Calculated properties

Task: estimate the r2SCAN result for CaFeIrP₂ in No. 119.
Answer: electronic density of states N(EF) with SO coupling 0.58 per eV per atom and E_coh (SOC) 4.77 eV/atom

Q: What does r2SCAN+rVV10 give for Rb₂HgO in No. 8?
A: The energy spacing of the two uppermost valence bands is 0.62 eV.